Simulation summary

Calculations on NiSr6Zn (Amm2, no. 38) with DFT-r2SCAN yield a closest Ni–Zn contact distance of 2.36 angstrom, a closest Sr–Ni contact distance of 3.03 angstrom, a closest Sr–Zn contact distance of 3.18 angstrom and a shortest Sr–Sr distance of 3.99 angstrom.
With DFT-r2SCAN, we obtain for Ca3Si4Y3 (Amm2, no. 38) a shortest Si–Si distance of 2.39 angstrom, a closest Ca–Si contact distance of 3.03 angstrom and a closest Y–Si contact distance of 3.07 angstrom.
With DFT-r2SCAN, we obtain for BiPt3Sn2 (Cmcm, no. 63) a closest Pt–Sn contact distance of 2.72 angstrom, a shortest Pt–Pt distance of 2.76 angstrom and a closest Pt–Bi contact distance of 2.81 angstrom.
With r2SCAN+rVV10, we obtain for As3SnZn2 (Cc, no. 9) a closest Zn–As contact distance of 2.43 angstrom and a closest Sn–As contact distance of 2.60 angstrom.
With DFT-r2SCAN, we obtain for Nb2PtZn3 (P63/mmc, no. 194) a shortest Zn–Zn distance of 2.43 angstrom, a closest Pt–Zn contact distance of 2.55 angstrom and a closest Nb–Zn contact distance of 2.94 angstrom.
Calculations on C7H7Ag2BrO8S (P-1) with r2SCAN+rVV10 yield a closest H–O contact distance of 0.97 angstrom, a closest H–C contact distance of 1.08 angstrom, a closest C–O contact distance of 1.26 angstrom, a shortest C–C distance of 1.38 angstrom, a closest O–S contact distance of 1.45 angstrom and a closest C–Br contact distance of 1.89 angstrom.
With DFT-r2SCAN, we obtain for GeLa6Sn2 (Amm2, no. 38) a closest La–Ge contact distance of 3.10 angstrom, a shortest La–La distance of 3.12 angstrom and a closest La–Sn contact distance of 3.28 angstrom.
With r2SCAN+rVV10, we obtain for ordered RbSr0.5Ca0.5Cl3 (P21/c, no. 14) a closest Ca–Cl contact distance of 2.71 angstrom, a closest Sr–Cl contact distance of 2.84 angstrom and a closest Rb–Cl contact distance of 3.26 angstrom.